formula  symmetry  theory  transport spin polarization [%]
Cr5Ta3N4  P4mm  r2SCAN  -11